First-principles data

* La2Be2O5 (C2/c), electrons in the conduction band: r2SCAN + SOC thermoelectric power at 900 K and a carrier density of 1e+18 cm⁻³ -776 uV/K, thermoelectric power at 900 K and a carrier density of 1e+19 cm⁻³ -577 uV/K, thermoelectric power at 900 K and a carrier density of 1e+20 cm⁻³ -379 uV/K, thermoelectric power at 900 K and a carrier density of 1e+21 cm⁻³ -181 uV/K
* Al(OH)3 (P212121), holes: r2SCAN + SOC (remark: The holes are so heavy that they may hop rather than move in bands, which the calculation assumes) thermoelectric power at 900 K and a carrier density of 1e+18 cm⁻³ 921 uV/K, thermoelectric power at 900 K and a carrier density of 1e+19 cm⁻³ 723 uV/K, thermoelectric power at 900 K and a carrier density of 1e+20 cm⁻³ 524 uV/K, thermoelectric power at 900 K and a carrier density of 1e+21 cm⁻³ 326 uV/K